Task: estimate the r²SCAN result for V4SiC2As (P-6m2, No. 187).
Answer: states at the Fermi level per eV per atom of its element (V 3d) 1.08, states at the Fermi level per eV per atom of its element (Si 3p) 0.25, states at the Fermi level per eV per atom of its element (C 2p) 0.077, states at the Fermi level per eV per atom of its element (As 4s) 0.039 and states at the Fermi level per eV per atom of its element (As 4p) 0.17

Q: What does r²SCAN give for Al2IrO6 (P4_2/mnm, No. 136)?
A: The states at the Fermi level per eV per atom of its element (Al 3p) is 0.007, the states at the Fermi level per eV per atom of its element (Ir 5d) is 0.46 and the states at the Fermi level per eV per atom of its element (O 2p) is 0.11.

Q: What does r²SCAN give for Ba3Ag4Sn2 (C2/m, No. 12)?
A: The states at the Fermi level per eV per atom of its element (Ba 5d) is 0.39, the states at the Fermi level per eV per atom of its element (Ag 4d) is 0.044, the states at the Fermi level per eV per atom of its element (Sn 5s) is 0.025 and the states at the Fermi level per eV per atom of its element (Sn 5p) is 1.02.

Q: What does r²SCAN give for Ca4AuInPb2 (R-3m, No. 166)?
A: The states at the Fermi level per eV per atom of its element (Ca 3d) is 0.094, the states at the Fermi level per eV per atom of its element (Au 5d) is 0.007, the states at the Fermi level per eV per atom of its element (In 5s) is 0.030, the states at the Fermi level per eV per atom of its element (In 5p) is 0.19, the states at the Fermi level per eV per atom of its element (Pb 6s) is 0.012 and the states at the Fermi level per eV per atom of its element (Pb 6p) is 0.091.